| Formula | Space group | Theory | B$_0$ [GPa] |
|---|---|---|---|
| orthorhombic LiMoO$_2$(AsO$_4$) | Pna2$_1$ | r2SCAN+rVV10 | 79 |
| tetragonal Al$_2$GeS | I$\bar{4}$2d | r2SCAN | 69 |
| triclinic C$_{12}$H$_9$Br$_2$NO$_2$S | P$\bar{1}$ | r2SCAN+rVV10 | 11 |
| triclinic AuNbF$_{10}$ | P$\bar{1}$ | r2SCAN+rVV10 | 14 |
| tetragonal Cs$_2$Eu$_2$PAs | P4mm | MACE-MPA-0 (machine-learned potential) | 20 |
| Sr2PtCuGa4 | Amm2 | r2SCAN | 60 |
| monoclinic Ba$_3$CuGa$_2$ | C2/c | PBEsol | 28 |
| tetragonal Cu$_2$GaBSe$_4$ | I$\bar{4}$ | r2SCAN | 81 |